We ran r2SCAN on a LaTaN₃(012) slab (space group P2₁/c, no. 14) and found that its WF is 4.59 eV.